According to HSE06+SOC, n-type carriers in WYN3 [R3c] has a Seebeck coefficient at 900 K and a carrier concentration of 1e+18 cm⁻³ of -723 μV/K, a Seebeck coefficient at 900 K and a carrier concentration of 1e+19 cm⁻³ of -525 μV/K, a Seebeck coefficient at 900 K and a carrier concentration of 1e+20 cm⁻³ of -327 μV/K and a Seebeck coefficient at 900 K and a carrier concentration of 1e+21 cm⁻³ of -140 μV/K.